Simulation summary

According to r2SCAN, Ti2MoTl in P4/mmm, tetragonal has a unit cell volume of 70.56 Å³ and a number of formula units Z of 1. At the r2SCAN level, Ti8NiZn3 in P4/mmm, tetragonal shows a volume of the unit cell (12 atoms) of 187.9 Å³. According to HSE06, SrZn2Bi2 in C2/m, monoclinic has a unit cell volume (Z = 2) of 294.8 Å³. According to r2SCAN, HgCdTe2 in R3m has a unit cell volume (hexagonal axes) of 424.5 Å³ and a number of formula units Z of 3. At the PBEsol level, ScPd4Au in F-43m, cubic shows a cell volume V of 389.2 Å³ and a number of atoms in the cell of 24. At the PBEsol level, Ge5Si3 in P3m1 shows a conventional cell volume of 172.6 Å³ and a number of formula units Z of 1. According to r2SCAN, Y2Co2Ga in Immm, orthorhombic has a cell volume V (Z = 2) of 181.2 Å³. According to r2SCAN+rVV10, V2W2O11 in C2/m, monoclinic has a cell volume V of 390.6 Å³ and a number of formula units Z of 2. According to PBE, BaMgC2O6 in R-3c, rhombohedral has a unit-cell volume (hexagonal axes, Z = 6) of 760.8 Å³. At the B3LYP level, β-Ga2O3 in C2/m shows a cell volume V of 216.2 Å³ and a number of atoms in the cell of 20. At the HSE06+D3 level, Mg2In2SeS4 in P-3m1, trigonal shows a unit cell volume (Z = 1) of 198.5 Å³. According to r2SCAN+rVV10, KAs3O4Cl2 in P1, triclinic has a volume of the conventional unit cell (Z = 1) of 182.3 Å³. At the r2SCAN level, Ag3Tl2BiO6 in C2/m, monoclinic shows a cell volume (Z = 2) of 406.6 Å³. According to r2SCAN+SOC, Ag2Al in P4/nmm, tetragonal has a unit cell volume of 100.6 Å³ and a number of formula units Z of 2. According to r2SCAN+SOC, TaRu3 in I4/mmm, tetragonal has a volume of the unit cell (8 atoms) of 116.4 Å³. According to TPSS, ScGaN2 in R-3m, rhombohedral has a unit cell volume (hexagonal axes, 12 atoms) of 126.6 Å³.